ZrScMg (I4mm, no. 107)
functional: PET-MAD-S 1.6 (machine-learned potential)
G$_H$: 24.64 GPa
aggregate Young's modulus Y (VRH): 64.31 GPa
elastic constant C$_{11}$: 97.54 GPa
elastic constant C$_{12}$: 19.47 GPa
elastic constant C$_{13}$: 49.51 GPa
elastic constant C$_{33}$: 63.07 GPa